Q: What does HSE06 hybrid DFT give for Al2CaO4 (space group P21/m, No. 11)?
A: The computed band gap is 6.89 eV.

Q: What does r2SCAN+rVV10 give for MgLaCsBr6 (space group P-31c, No. 163)?
A: The computed band gap is 4.56 eV.